CuIrBr$_6$ in C2/m
functional: rev-vdW-DF2
magnetic moment: 0.34 μB/formula unit

scheelite-type SrCrO$_4$
functional: r²SCAN+U
magnetic moment: 0.00 μB per formula unit

MoCr$_{22}$C$_6$ in Fm$\bar{3}$m
functional: PBE
magnetic moment: 0.00 μB/formula unit

Rb$_2$AgPdBr$_6$ in I4/mmm
functional: HSEsol
net moment per formula unit: 0.62 μB

ScMg$_2$BTe in P4/mmm
functional: r²SCAN+rVV10
total magnetic moment: 0.00 μB/formula unit

Li$_4$RhH$_4$F in I4/m
functional: r²SCAN+rVV10
net magnetic moment: 0.00 μB/formula unit

GaAl$_3$O$_6$ in R3
functional: r2SCAN
total magnetization: 0.00 μB per formula unit

ScMn$_2$Si$_2$ in I4/mmm
functional: LDA+U
remark: other calculations of this phase find no net moment
total spin moment: 3.09 μB per formula unit

AcThSnI in R3m
functional: r2SCAN
magnetic moment: 0.00 μB/formula unit

BiMnSe3 in C2/m
functional: r²SCAN+rVV10
magnetic moment: 0.00 μB/formula unit

CrWO$_4$ in P2$_1$/c
functional: r²SCAN+U
net moment per formula unit: 4.00 μB

hollandite-type KV$_4$O$_8$
functional: r2SCAN
magnetic moment per formula unit: 5.00 μB

Li$_4$SnS$_4$ in I$\bar{4}$
functional: r2SCAN
magnetic moment: 0.00 μB per formula unit

Ag4ZnF7 in C2/m
functional: r2SCAN
total magnetization per formula unit: 0.99 μB

Mn$_6$Zn$_2$CN in P4/mmm
functional: SCAN
net moment: 18.51 μB/formula unit

Nb16Ni8C3 in R-3m
functional: r2SCAN
total magnetization: 0.00 μB per formula unit

Ba$_4$GeC$_3$ in C2/m
functional: r2SCAN
magnetic moment per formula unit: 0.00 μB

Na$_4$Ag$_2$O in I4/mmm
functional: r2SCAN
total spin moment per formula unit: 0.00 μB

KSr$_2$TaO$_5$ in Immm
functional: r²SCAN+rVV10
total magnetization per formula unit: 0.00 μB

MnCu2Ni in P4/mmm
functional: BEEF-vdW
magnetic moment: 4.69 μB/formula unit

LiBF4 in P3121
functional: PBE
magnetic moment: 0.00 μB/formula unit

Ti$_2$VMnOs$_4$ in I4/mmm
functional: r2SCAN
total magnetization per formula unit: 3.65 μB

Li$_2$NiGaO$_4$ in P2/m
functional: r²SCAN+U
magnetic moment: 1.00 μB per formula unit

Ni9Ag2AuC3 in P-3m1
functional: optPBE-vdW
remark: another spin order may be lower
magnetic moment: 1.96 μB/formula unit